Simulation summary

La2ThRe2N6 (I4/mmm) by r2SCAN meta-GGA -> formation energy per atom -1.17 eV/atom